We ran r2SCAN+rVV10 on BiMnIn₂S₆ (P2₁/m) and found that its CBM effective mass is 2.10 mₑ. When Rb₂HAsO₄·2H₂O (P2₁/c) is calculated with r2SCAN, the CBM effective mass is 0.52 mₑ.